formula & functional & remark & unrelaxed work of separation W_sep [J/m²] & vertical distance between the monolayer and the surface [Å] & contact work function [eV] & vacuum level change (sheet-covered minus bare surface) [eV] \\
\hline
SnS2 monolayer in contact with Sc (0001) & r²SCAN+rVV10 & the sheet didn't stay whole & 9.665 & 1.301 & 3.672 & 2.334 \\
monolayer WSSe (S side down) on PtTe & r²SCAN+rVV10 & - & 0.328 & 3.398 & 4.774 & -0.621 \\
WSe2 monolayer in contact with Pt3Sn (111) & r²SCAN+rVV10 & - & 0.782 & 2.77 & 5.25 & -0.787 \\
monolayer PtSe2 on Au(110) & r²SCAN+rVV10 & - & 0.937 & 2.404 & 5.037 & -0.194 \\
monolayer GaSe on IrO2(110) & r²SCAN+rVV10 & - & 0.416 & 2.295 & 6.109 & -0.479 \\
HfS2 monolayer in contact with PtTe2 & r²SCAN+rVV10 & - & 0.270 & 3.395 & 4.372 & 0.747 \\
MoSe2 monolayer in contact with Os (10-10) & r²SCAN+rVV10 & - & 1.44 & 2.35 & 5.17 & -0.586 \\
SnO monolayer in contact with 1T-TaS2 & r²SCAN+rVV10 & - & 0.243 & 3.47 & 5.19 & -0.304 \\